1. Sc4AsS4 (space group C2/m, monoclinic): MACE-MPA-0 (machine-learned potential) unit cell volume (18 atoms) 370.7 Å³
2. Li3CuO2 (space group I-42d): r2SCAN meta-GGA unit cell volume (Z = 4) 210.7 Å³